{"formula": "nickel chromate (NiCrO4)", "sg": "No. 63", "xc": "r2SCAN+U", "bulk modulus at 300 K [GPa]": 76, "heat capacity at constant pressure at 300 K [J/(mol K)]": 108.0, "specific heat at 300 K [J/(g K)]": 0.620}
{"formula": "CdInPSe", "sg": "No. 160", "xc": "r2SCAN+rVV10", "bulk modulus at 300 K [GPa]": 61, "heat capacity at constant pressure at 300 K [J/(mol K)]": 93.6, "specific heat at 300 K [J/(g K)]": 0.277}